Calculated properties

PBEsol run on TaNbC2 in P63/mmc finished: magnetic moment = 0.00 μB/formula unit
r2SCAN run on VFe2Ni9 intermetallic in P4/mmm finished: magnetic moment = 0.00 μB/formula unit
r2SCAN run on MgIr2Si (magnesium iridium silicide) in Fm-3m finished: magnetic moment = 0.00 μB/formula unit
r2SCAN run on RbRuF6 (rubidium ruthenium fluoride) in R-3m (remark: other calculations of this phase find no net moment) finished: magnetic moment = 3.00 μB/formula unit
BLYP run on 1T-NiTe2 finished: magnetic moment = 0.00 μB/formula unit
r²SCAN+rVV10 run on Bi4VTe7 (bismuth vanadium telluride) in P-3m1 finished: magnetic moment = 3.0 μB/formula unit
r2SCAN run on Ag3GeO4 in P-43n finished: magnetic moment = 1.00 μB/formula unit
HSEsol run on CaO24RuS6Sn2 in R3 finished: magnetic moment = 0.00 μB/formula unit
r²SCAN+rVV10 run on YRh5 intermetallic in P6/mmm finished: magnetic moment = 0.00 μB/formula unit
r²SCAN+rVV10 run on CClY in C2/m finished: magnetic moment = 0.00 μB/formula unit
r2SCAN run on B2 IrAl in Pm-3m finished: magnetic moment = 0.00 μB/formula unit
PBE run on HfV6In6 in Cmmm finished: magnetic moment = 0.00 μB/formula unit
r2SCAN run on Nb3N2 (niobium nitride) in P6_322 finished: magnetic moment = 0.00 μB/formula unit
HSE12 run on Ca2CrIO3 in P4/nmm (remark: another spin order may be lower) finished: magnetic moment = 3.00 μB/formula unit
r2SCAN run on C8K5N8Nb in I-4 finished: magnetic moment = 0.00 μB/formula unit
r2SCAN run on HfTi2O6 (hafnium titanium oxide) in C2/m finished: magnetic moment = 0.00 μB/formula unit
r2SCAN run on SrRhN2 (strontium rhodium nitride) in P4/mmm finished: magnetic moment = 0.00 μB/formula unit
r2SCAN run on FeCrO3 (iron chromium oxide) in R3c finished: magnetic moment = 0.00 μB/formula unit
r2SCAN run on WO3 in Pm-3m finished: magnetic moment = 0.00 μB/formula unit
r2SCAN run on BaMn2Sn2 intermetallic in I4/mmm finished: magnetic moment = 0.00 μB/formula unit
r2SCAN run on FeNiPd6 intermetallic in P4/mmm finished: magnetic moment = 6.47 μB/formula unit
LDA (VWN) run on CoNi intermetallic in P4/mmm finished: magnetic moment = 2.18 μB/formula unit
r2SCAN run on Ta2S3 (tantalum sulfide) in P2_1/m finished: magnetic moment = 0.00 μB/formula unit
r²SCAN+rVV10 run on Ra3BiO3Br3 in R3m finished: magnetic moment = 0.00 μB/formula unit